1. monoclinic K₂CoI₃Br (P2₁): r2SCAN+U crystal density 3.09 g cm⁻³, decomposition energy (negative if stable) 16 meV per atom
2. tetragonal KTlSe (P4/nmm): r2SCAN net magnetic moment μ 0.00 μB per atom
3. beta-GaSe (P6₃/mmc): HSE06+D3 net magnetic moment μ 0.00 μB per atom
4. tetragonal NbMo₂ (I4/mmm): PET-MAD-S 1.6 (machine-learned potential) bulk modulus K 167 GPa
5. hexagonal ThRhBi (P6₃mc): r2SCAN+rVV10 mean atomic volume 24.8 Å³/atom
6. tetragonal TlPbTe₂F₂ (P4mm): r2SCAN+rVV10 crystal density 7.22 g cm⁻³, decomposition energy (negative if stable) 85 meV per atom, atomization energy per atom 3.34 eV/atom, total density of states (TDOS) at E_F 0.15 per eV per atom
7. tetragonal YBe₂B₂ (I4/mmm): r2SCAN modulus of rigidity 143.1 GPa, modulus of elasticity 325 GPa
8. Ti2FeRh5B2 (P4/mbm): r2SCAN mean atomic volume 12.5 Å³/atom
9. rutile ZnF₂ (P4₂/mnm), external pressure of 16 GPa: HSE06 computed band gap 6.24 eV [lab value: ZnF2 (P42/mnm) at ambient pressure: band gap 7.0 eV]
10. hexagonal CsScCl₃ (P6₃/mmc): r2SCAN crystal density 3.23 g cm⁻³, decomposition energy (negative if stable) 6 meV per atom, atomization energy per atom 4.02 eV/atom, total density of states (TDOS) at E_F 0.12 per eV per atom
11. orthorhombic CrVO₄: r2SCAN highest magnetic moment on any atom 2.34 Bohr magnetons, μ_0M_s 0.00 T, energy of the lowest non-ferromagnetic order relative to the ferromagnetic state -16 meV per magnetic atom [lab value: ordered moment 2.1 μB (for Cr, 4.2 K)]
12. WO2 (P63/mmc), temperature: 300: Boltzmann equation in PET-MAD, on a structure that the potential relaxed and DFT didn't direction-averaged lattice thermal conductivity at room temperature from the phonon BTE with a machine-learning interatomic potential 87.83 W m-1 K-1, average isotopically pure lattice thermal conductivity at room temperature (BTE, machine-learning potential) 89.76 W m-1 K-1, mean ratio of phonon linewidth to phonon frequency at room temperature from the Boltzmann equation with MLIP force constants 0.6 %, wave-like tunneling fraction of κ_L at room temperature from the Boltzmann transport equation with a machine learning potential 0.0 %, four-phonon scattering rate normalized to the total rate for heat-carrying phonons at room temperature (BTE with MLP force constants) 3 %, phonon mean free path at 50% cumulative lattice thermal conductivity at room temperature (BTE, machine-learning potential) 224.1 nm